Calculated properties

[r²SCAN] Ga3Pd7(11-2) (C2/m, monoclinic): non-dissociative H2S adsorption energy with the r2SCAN functional = -0.76 eV